Calculated properties

MgTaOsAl in F-43m by r2SCAN => energy above the convex hull 54 meV/atom, cohesive energy 5.70 eV/atom, density 11.34 g/cc, ΔH_f (incl. SOC) -0.359 eV/atom
alpha-MnTe2O5 by r2SCAN+U => energy above the convex hull 3 meV/atom, density 5.14 g/cc, ΔH_f (incl. SOC) -1.423 eV/atom
olivine-type Mn2SnSe4 by r2SCAN+rVV10 => energy above the convex hull 35 meV/atom, cohesive energy 3.71 eV/atom, density 5.31 g/cc, ΔH_f (incl. SOC) -0.684 eV/atom
YAgSn2S4 in P2/m by r2SCAN => energy above the convex hull 119 meV/atom, cohesive energy 4.07 eV/atom, density 5.05 g/cc, ΔH_f (incl. SOC) -0.901 eV/atom